Ti<sub>2</sub>AgCu<sub>3</sub>Al<sub>2</sub> in Pm, (010) plane strained biaxially by -4.5% by DFT-PBE => longest Cu–neighbour distance in the first coordination sphere 2.930 Å, relative change in the (010) interplanar spacing 3.160 %
Au<sub>3</sub>Cu<sub>4</sub> in Imm2, (001) plane strained biaxially by -2% by DFT-PBEsol => longest Cu–neighbour distance in the first coordination sphere 3.024 Å